DFT results

Ti5C4O [No. 12]; DFT (r2SCAN); convex hull distance ΔE_hull 7 meV per atom; crystal binding energy relative to isolated atoms 7.07 eV atom⁻¹; DOS(EF) 0.30 per eV per atom; Sommerfeld parameter γ from the bare DOS at EF 7.1 mJ/(mol K²); D_calc 5.01 g/cm3
CaYS2 [No. 123]; DFT (r2SCAN); convex hull distance ΔE_hull 20 meV per atom; crystal binding energy relative to isolated atoms 5.37 eV atom⁻¹; DOS(EF) 0.28 per eV per atom; Sommerfeld parameter γ from the bare DOS at EF 2.68 mJ/(mol K²); D_calc 3.68 g/cm3
Ni3AgO [Pm-3m]; DFT (r2SCAN); convex hull distance ΔE_hull 305 meV per atom; crystal binding energy relative to isolated atoms 4.10 eV atom⁻¹; DOS(EF) 0.50 per eV per atom; Sommerfeld parameter γ from the bare DOS at EF 5.85 mJ/(mol K²); D_calc 8.78 g/cm3
CaYRh4 [F-43m]; DFT (r2SCAN); convex hull distance ΔE_hull 0.0 meV per atom; crystal binding energy relative to isolated atoms 5.29 eV atom⁻¹; DOS(EF) 0.66 per eV per atom; Sommerfeld parameter γ from the bare DOS at EF 9.36 mJ/(mol K²); D_calc 8.52 g/cm3
La4CuTe3 [No. 13]; r2SCAN+rVV10; convex hull distance ΔE_hull 52 meV per atom; crystal binding energy relative to isolated atoms 4.94 eV atom⁻¹; DOS(EF) 0.66 per eV per atom; Sommerfeld parameter γ from the bare DOS at EF 12.40 mJ/(mol K²); D_calc 6.40 g/cm3; energy of formation including the spin-orbit interaction -1.363 eV atom⁻¹
NiRu2 [Cmcm]; DFT (r2SCAN); convex hull distance ΔE_hull 68 meV per atom; crystal binding energy relative to isolated atoms 5.68 eV atom⁻¹; DOS(EF) 1.12 per eV per atom; Sommerfeld parameter γ from the bare DOS at EF 7.89 mJ/(mol K²); D_calc 11.54 g/cm3
a-Se36As22S22Ga20; r2SCAN+rVV10 (remark: a learned potential made the glass); S_vib(300 K) 4.41 k_B per atom; zero-point vibrational energy 31.7 meV per atom
GaSe2 [No. 1]; r2SCAN+rVV10; phonon entropy at 50 K 17.4 J/(mol K); phonon entropy at 100 K 43.8 J/(mol K); phonon entropy at 200 K 84.9 J/(mol K); phonon entropy at 298 K 112.5 J/(mol K); phonon entropy at 600 K 163.2 J/(mol K); phonon entropy at 1000 K 201.0 J/(mol K)
AuAl alloyed with Pb at 4 of 12 Al positions; DFT (r2SCAN) (remark: it fails the test of stability); volume change relative to the constituent elements 3.84 %; formation enthalpy -0.262 eV/atom; energy with respect to the most stable combination of other phases 0.040 eV/atom
PtSiSb [No. 61]; DFT (r2SCAN); phonon entropy at 50 K 8.1 J/(mol K); phonon entropy at 100 K 29.4 J/(mol K); phonon entropy at 200 K 66.0 J/(mol K); phonon entropy at 298 K 92.1 J/(mol K); phonon entropy at 600 K 141.6 J/(mol K); phonon entropy at 1000 K 179.4 J/(mol K)
GaS [No. 160]; r2SCAN+rVV10; heat capacity Cv at 50 K 11.0 J/(mol K); heat capacity Cv at 100 K 24.4 J/(mol K); heat capacity Cv at 200 K 39.4 J/(mol K); heat capacity Cv at 298 K 44.6 J/(mol K); heat capacity Cv at 600 K 48.4 J/(mol K); heat capacity Cv at 1000 K 49.4 J/(mol K); vs observed: GaS (P63/mmc): heat capacity 46 J/(mol K) (298.15 K)
ScAg2Au [No. 119]; DFT (r2SCAN); convex hull distance ΔE_hull 73 meV per atom; crystal binding energy relative to isolated atoms 3.69 eV atom⁻¹; DOS(EF) 0.44 per eV per atom; Sommerfeld parameter γ from the bare DOS at EF 4.16 mJ/(mol K²); D_calc 10.55 g/cm3; energy of formation including the spin-orbit interaction -0.400 eV atom⁻¹
Ti5Ta2Nb5 [No. 12]; DFT (r2SCAN); convex hull distance ΔE_hull 44 meV per atom; crystal binding energy relative to isolated atoms 5.92 eV atom⁻¹; DOS(EF) 1.35 per eV per atom; Sommerfeld parameter γ from the bare DOS at EF 38.3 mJ/(mol K²); D_calc 8.34 g/cm3; energy of formation including the spin-orbit interaction 0.040 eV atom⁻¹
ScFe5 [No. 191], +4.5% shear deformation between [1-100] and [11-20]; PBEsol+DMFT; coefficient of the T-linear term in the electronic heat capacity 174.06 mJ/(mol K²)
Sc4NCl5 [No. 12]; DFT (r2SCAN); convex hull distance ΔE_hull 25 meV per atom; crystal binding energy relative to isolated atoms 4.86 eV atom⁻¹; DOS(EF) 0.14 per eV per atom; Sommerfeld parameter γ from the bare DOS at EF 3.3 mJ/(mol K²); D_calc 3.20 g/cm3
Ca2Au4ZnGa3 [P-4m2]; DFT (r2SCAN); convex hull distance ΔE_hull 2 meV per atom; crystal binding energy relative to isolated atoms 3.38 eV atom⁻¹; DOS(EF) 0.44 per eV per atom; Sommerfeld parameter γ from the bare DOS at EF 10.4 mJ/(mol K²); D_calc 9.39 g/cm3; energy of formation including the spin-orbit interaction -0.610 eV atom⁻¹
β-TiBr3; PBEsol+DMFT; coefficient of the T-linear term in the electronic heat capacity 16.352 mJ/(mol K²)
ErNiGeSi2 [No. 65]; r2SCAN+DMFT at 600 K with a fixed double counting (remark: 4f levels left out); share of the density of states projected onto magnetic ions at the poorer gap edge in dynamical mean-field theory (0 if there is no gap or a wide band sets it) 0.00 %; electronic heat capacity coefficient by DMFT 2.75 mJ/(mol K²)
SrLaTe2 [No. 164]; r2SCAN+rVV10; convex hull distance ΔE_hull 12 meV per atom; crystal binding energy relative to isolated atoms 4.72 eV atom⁻¹; DOS(EF) 0.39 per eV per atom; Sommerfeld parameter γ from the bare DOS at EF 3.68 mJ/(mol K²); D_calc 5.68 g/cm3; energy of formation including the spin-orbit interaction -1.922 eV atom⁻¹
a-HfO2-Y2O3-Al2O3-ZrO2 (16.9 mol% Y2O3, 13 mol% Al2O3 and 7.8 mol% ZrO2, balance HfO2); r2SCAN+rVV10 (remark: a learned potential made the glass); S_vib(300 K) 2.32 k_B per atom; zero-point vibrational energy 69.8 meV per atom
DyFe3B2 [No. 191], +2.25% shear deformation between [11-20] and [0001]; PBEsol+DMFT; coefficient of the T-linear term in the electronic heat capacity 27.966 mJ/(mol K²)
LaCoBN [No. 129]; PBEsol+DMFT; coefficient of the T-linear term in the electronic heat capacity 2.216 mJ/(mol K²)
Ba2NbO4 [No. 139]; PBEsol+DMFT; coefficient of the T-linear term in the electronic heat capacity 11.872 mJ/(mol K²)
Pd8Au [No. 139]; DFT (r2SCAN); convex hull distance ΔE_hull 7 meV per atom; crystal binding energy relative to isolated atoms 4.04 eV atom⁻¹; DOS(EF) 1.53 per eV per atom; Sommerfeld parameter γ from the bare DOS at EF 32.40 mJ/(mol K²); D_calc 12.7 g/cm3; energy of formation including the spin-orbit interaction -0.023 eV atom⁻¹